Simulation summary

[DFT (r2SCAN)] tetragonal Ga2SiSe in I-42d: conventional cell volume (Z = 4) = 370.1 Å³
[r²SCAN+rVV10] orthorhombic MoAs2O6 in Fmm2: conventional cell volume = 481.7 Å³, number of atoms in the cell = 36, volume per atom = 13.38 Å³
[r²SCAN+rVV10] RbNaPb2S3 in Cc: conventional cell volume (28 atoms) = 847.0 Å³
[r²SCAN+rVV10] rhombohedral MgNa3Cs3I8 in R-3m: conventional cell volume (hexagonal axes) = 1969 Å³, number of atoms in the cell = 45